Computed values

Q: What does r2SCAN give for orthorhombic HfNbZr6 in Amm2?
A: The C55 is 38.4 GPa and the C66 is 44.1 GPa.

Q: What does r2SCAN give for EuOs4B4 in P42/n?
A: The C16 is 21.9 GPa.